Calculated properties

Ag2 Ba1 S2 Se2 Sn1 (space group C2, no. 5) / r2SCAN+rVV10 / energy of formation -0.89 eV per atom
wolframite-type GaTaO4, N_O, 4g site at (0.27, 0.39, 0.42) / HSE06 / emission width at 300 K (electron capture at charge 0) 0.72 eV
Be12 W1 (space group I4/mmm, no. 139) / r2SCAN / plasma frequency 4.04 eV / rms Fermi velocity 7.55 ×10⁵ m/s / resistivity times mean free path 24.5 ×10⁻¹⁶ Ω m² / lowest plasma frequency 3.53 eV / highest plasma frequency 4.91 eV / resistivity times mean free path along best axis 17.4 ×10⁻¹⁶ Ω m²
C8H10BaN4O8 (space group P-1) / r2SCAN+rVV10 / energy above hull 69 meV/atom / cohesive energy 5.06 eV/atom / density 2.40 g/cm³
B4 C4 Cd1 Mg1 (space group P2/m, no. 10) / SOGGA / hole mass (harmonic mean over directions) 0.905 m_e / highest zone-centre vibration of the computed cell 1148 cm⁻¹
2H-MoTe2 (space group P63/mmc), V substituting for Mo, 1 in 8 / rVV10 (remark: doubtful: the moment doesn't fit the electron count, so bands are partly filled on this k-mesh) / net spin moment of the cell 0.690 μB / largest spin moment on one atom 0.363 μB
a-Si-Ti-Nb-O (cation ratio Si:Ti:Nb = 37:32:31) / r2SCAN+rVV10 (remark: a learned potential made the glass) / mean Born charge (Nb) 5.73 e / mean Born charge (O) -2.17 e / mean Born charge (Si) 3.84 e / mean Born charge (Ti) 4.60 e
Ir1 O12 Rb2 Te3 (space group C2/m, no. 12) / r2SCAN / electrons per atom (filled shells, Rb 4p) 6.0 / band centre from the valence band top (filled shells, Rb 4p) -10.08 eV / electrons per atom (filled shells, Ir 5d) 6.5 / band centre from the valence band top (filled shells, Ir 5d) -3.62 eV / electrons per atom (filled shells, Te 5s) 0.7 / band centre from the valence band top (filled shells, Te 5s) -11.45 eV
ZrSiSe (space group P4/nmm) / r2SCAN / shear modulus 56.5 GPa / Young's modulus 135 GPa / Poisson ratio 0.19 / density 5.80 g/cm³ / hydrostatic bulk modulus 46.0 GPa / universal anisotropy index 6.7 [measured: density = 5.98 g/cm³ (tetragonal, X-ray density), bulk modulus = 80 GPa (tetragonal P4/nmm, 298 K, Birch-Murnaghan fit, B0' = 16, high-pressure synchrotron XRD)]
Sr3Ru2Se7 (space group I4/mmm) / HSE06 / density of states within about 0.4 eV of the Fermi level 0.441 states/eV per atom
Au2 Mn1 Zn8 (space group Immm, no. 71) / r2SCAN / resistivity times mean free path along worst axis 18.0 ×10⁻¹⁶ Ω m² / spin polarisation of current 41 %
La0.9Sc0.1O1.5 on GaN / r2SCAN with hybrid band edges (remark: a learned potential made the glass) / hole barrier 0.305 eV